Computed values

crystal & symmetry & theory & remark & result \\
\hline
monoclinic GeBiInTe$_{4}$ & P2 & PET-OMAD-S (machine-learned potential) & - & unit-cell volume (Z = 2) 439.5 Å³; volume per atom 31.39 Å³ \\
cubic HfNbV$_{4}$ & F$\bar{4}$3m & r2SCAN & - & volume of the unit cell (24 atoms) 373.4 Å³ \\
triclinic Sr$_{3}$Cr$_{2}$O$_{8}$ & P$\bar{1}$ & r2SCAN+U & - & unit-cell volume (Z = 2) 361.1 Å³ \\
Sr8MgGa2 & C2/m & r2SCAN & - & unit cell volume (22 atoms) 941.2 Å³ \\
monoclinic AgZnGaTe$_{3}$ & Cm & r2SCAN+rVV10 & - & conventional cell volume (12 atoms) 354.7 Å³ \\
rhombohedral SnBiP$_{2}$ & R$\bar{3}$m & r2SCAN & - & volume of the conventional unit cell (hexagonal axes) 275.3 Å³; number of atoms in the cell 12; volume per atom 22.94 Å³ \\
cubic Rb$_{2}$CuNiF$_{6}$ & Fm$\bar{3}$m & SevenNet-0 (machine-learned potential) & - & unit cell volume (40 atoms) 568.3 Å³ \\
L10 PtMn & - & PET-OMat-S (machine-learned potential) & - & unit cell volume 29.97 Å³; number of atoms in the cell 2; volume per atom 14.98 Å³ \\
InN & - & PBEsol & - & unit cell volume (4 atoms) 62.00 Å³ \\
CsCl-type TmAu & Pm$\bar{3}$m & rVV10 & - & unit cell volume (2 atoms) 45.72 Å³ \\
orthorhombic AgAuS & Pnma & PBEsol & - & unit cell volume (12 atoms) 239.4 Å³ \\
La2TeSeHF & Imm2 & HSE06 & - & volume of the conventional unit cell (Z = 4) 528.3 Å³ \\
RhCo & R-3m & MACE-MPA-0 (machine-learned potential) & - & unit cell volume (hexagonal axes, 6 atoms) 77.76 Å³; volume per atom 12.96 Å³ \\
monoclinic Ag$_{2}$PbPdBr$_{8}$ & P2/m & r2SCAN+rVV10 & - & unit cell volume (12 atoms) 341.3 Å³; volume per atom 28.44 Å³ \\
monoclinic Li$_{2}$SO$_{4}$·H$_{2}$O & P2$_{1}$ & r2SCAN & - & unit cell volume 204.6 Å³; number of atoms in the cell 20 \\
wurtzite HgSe & P6$_{3}$mc & r2SCAN+rVV10 & - & unit cell volume 116.1 Å³; number of formula units Z 2 \\
trigonal ZrNbCSi & P$\bar{3}$m1 & LDA & - & cell volume 116.4 Å³; number of formula units Z 2 \\
tetragonal Re$_{8}$CrFeSi$_{6}$ & I$\bar{4}$2m & MACE-MPA-0 (machine-learned potential) & - & volume of the conventional unit cell (32 atoms) 417.9 Å³ \\
Tm2CdS4 & Fd-3m & vdW-DF-cx & - & unit cell volume (56 atoms) 1349 Å³; volume per atom 24.09 Å³ \\
Nb2NiS5 & Cmcm & r2SCAN+rVV10 & - & unit cell volume 630.1 Å³; number of formula units Z 4 \\
Au3Zn & Immm & optB86b-vdW & - & volume of the unit cell (Z = 2) 133.9 Å³ \\
CoZnGa2 & P42/mnm & PBE & - & unit cell volume (Z = 4) 250.9 Å³ \\
monoclinic Cu$_{2}$Be$_{2}$GeO$_{5}$ & P2/c & r2SCAN & - & volume of the conventional unit cell (Z = 8) 846.4 Å³ \\
Ta10BiSb & C2/m & SevenNet-l3i5 (machine-learned potential) & doubtful: it relaxed to a cell whose proportions differ from the given one's by over 8% & conventional cell volume (Z = 2) 454.9 Å³ \\